Calculated properties

ZrSn2(10-11) slab (P6222, #180) | r2SCAN | surface energy 1.1 J/m²
BaLaRh2Sb2 (P-3m1, #164) | r2SCAN+rVV10 | mean Bader basin volume (Ba) 27.8 Å³ | mean Bader basin volume (La) 22.2 Å³ | mean Bader basin volume (Rh) 25.7 Å³ | mean Bader basin volume (Sb) 29.8 Å³
BaW2P2Se2 (Pmm2, #25) | r2SCAN+rVV10 | formation energy -0.8 eV per atom
PtOF2 (Pca21, #29), p-type transport | HSE06+SOC (remark: The holes are so heavy that they may hop rather than move in bands, which the calculation assumes) | Seebeck coefficient at 300 K (doping 1e+18 per cm³) 715 μV/K | Seebeck coefficient at 300 K (doping 1e+19 per cm³) 517 μV/K | Seebeck coefficient at 300 K (doping 1e+20 per cm³) 320 μV/K | Seebeck coefficient at 300 K (doping 1e+21 per cm³) 133 μV/K
CuAl(S1−xSex)2 (x = 0.25) (I-42d, #122), disordered solid solution | r2SCAN | mixing energy 6.3 meV/atom | interaction parameter 0.067 eV per shared site | density 3.87 g/cm³ | volume above Vegard's law -0.1 %
Sr3Fe2O5 (Immm) | HSE06 | calculated band gap 2.2 eV
Cu5V2O10(10-2) slab (P21/c, #14), outermost layer Cu, subsurface O | r2SCAN | empty surface states below conduction bottom 0.47 eV | tensile surface stress averaged over directions -0.5 N/m
Sr2Pt3CuGe4 (P-4m2) | r2SCAN | mean Bader basin volume (Sr) 17.7 Å³ | mean Bader basin volume (Pt) 24.7 Å³ | mean Bader basin volume (Cu) 15.7 Å³ | mean Bader basin volume (Ge) 17.4 Å³
Mg6HgPb2 (P-62m, #189) | r2SCAN | wavelength (dip in reflectance) 460 nm | reflectance (dip in reflectance) 69 %
SrMg3Ga2 (Immm, #71) | r2SCAN | resistivity times mean free path along worst axis 37.9 ×10⁻¹⁶ Ω m²
VSb(PO4)2 (P21/m) | r2SCAN+U | mean Bader basin volume (V) 8.4 Å³ | mean Bader basin volume (Sb) 18.0 Å³ | mean Bader basin volume (P) 2.8 Å³ | mean Bader basin volume (O) 14.9 Å³
MgV5Ru6 (Immm) | r2SCAN | Curie temperature 154 K | mean field temperature 179 K | Curie Weiss temperature 170 K | magnon bandwidth 395 meV
Mg2Be3CN2 (P63/mmc, #194) | r2SCAN | volume 8 Å³ per atom
La2Au3Ga (Pmm2, #25) | r2SCAN | bulk modulus 82 GPa
YbRe2O8 (P-3m1, #164) | r2SCAN+rVV10 | nearest neighbours (Re–O) 1.71 Å | nearest neighbours (Yb–O) 2.27 Å
BaCa2SbAs (P4mm, #99) | r2SCAN and r2SCAN+rVV10 (remark: signs depend on the cell's orientation) | electrons' part of the Pockels coefficient (r51) -2.36 pm/V | electrons' part of the Pockels coefficient (r13) -2.20 pm/V | electrons' part of the Pockels coefficient (r33) 0.79 pm/V
Li4PbTiO6 (C2) | r2SCAN | mean Bader charge (Li) 0.91 e | mean Bader charge (Pb) 2.08 e | mean Bader charge (Ti) 2.32 e | mean Bader charge (O) -1.34 e
Li2RaSiS4 (I-42m) | r2SCAN+D3(BJ) | lowest optical phonon at the zone centre (negative if imaginary) 81.61 cm⁻¹ | mean electronic relative permittivity 4.235 | long-wavelength refractive index (mean over directions) 2.058 | birefringence (extraordinary less ordinary index) 0.017
CaMgIn6 (P4/mmm, #123) | r2SCAN | mean Bader basin volume (Ca) 14.6 Å³ | mean Bader basin volume (Mg) 8.3 Å³ | mean Bader basin volume (In) 29.6 Å³
La2Pt5Cu5 (Pmmm) | r2SCAN | volume 17 Å³ per atom
phenacite-type lithium tungsten oxide, for T = 600 K | r2SCAN | frequency below which heat is carried (50%) 35 cm-1 | frequency below which heat is carried (90%) 92 cm-1
C9H7FO2S (P-1, #2) | r2SCAN+rVV10 | elastic constant (C45) 5.8 GPa | elastic constant (C46) -2.5 GPa | elastic constant (C56) -1.6 GPa
Y7Au2Te2 (Imm2, #44), neutral point defect v_Y (next to 3 Te), 33-atom supercell, elemental reference states | MACE-MPA-0 (machine-learned potential) | formation energy 1.6 eV
CsLiSO3·2H2O (Cm, #8) | r2SCAN (remark: without LO-TO splitting) | highest zone-center phonon frequency 3435 cm⁻¹
Hf4Ru3Rh (Pmmm, #47), 99Ru Mössbauer spectroscopy | r2SCAN | mean isomer shift against Ru metal -0.11 mm/s
InSn (P21/m, #11) | r2SCAN | interband ε2 (3 eV) 6.0 | interband ε2 (5 eV) 2.0
YAl (Pbcm, #57) | r2SCAN | unscreened plasma energy of free electrons 2.13 eV | least unscreened plasma energy over polarisations 1.49 eV | lowest plasmon 13.55 eV | plasmonic quality −ε1/ε2 at 633 nm 0.14 | sunlight absorbed by an opaque piece 43 % | daylight through a 10 nm film 27 %
MgVO3 (P-1, #2) | r2SCAN+U | shear modulus 90 GPa
Ba3Ni4Ga2 (C2/m) | r2SCAN | interband ε2 (0.5 eV) 62 | interband ε2 (0.75 eV) 34 | interband ε2 (1 eV) 26 | interband ε2 (1.25 eV) 21 | interband ε2 (1.5 eV) 16 | interband ε2 (2 eV) 14
carbon (C) (Fd-3m, #227), strained +3.38% in shear between [001] and [110] | HISS | lowest optical phonon at the zone centre (negative if imaginary) 1388 cm⁻¹
lithium hexafluorozirconate (Li2ZrF6) (C2/c, #15) | r2SCAN | hole mass (along b) 3.6 m_e | hole mass (along c) 9.2 m_e | hole mass (normal to the bc plane) 22 m_e
BaPdGe2Si (I4mm, #107) | r2SCAN | bulk modulus 80 GPa